Simulation summary

When SrCaAg2Bi2 (space group P-3m1) is calculated with r2SCAN+rVV10, the EFG tensor eigenvalue Vzz for Sr is 0.60 ×10²¹ V/m², the EFG asymmetry (Sr) is 0.00, the magnitude of CQ(Sr) is 4.40 MHz, the highest Sr NQR frequency is 0.733 MHz, the EFG tensor eigenvalue Vzz for Ca is 0.32 ×10²¹ V/m² and the EFG asymmetry (Ca) is 0.00.